DFT results

* Pd2Al3 with Au on 2 of 8 Pd sites and In on 2 of 12 Al sites: r2SCAN meta-GGA volume change on formation from the elements 0.52 %, heat of formation -0.6609 eV/atom, E$_{hull}$ (compound itself excluded from the hull) 0.0501 eV/atom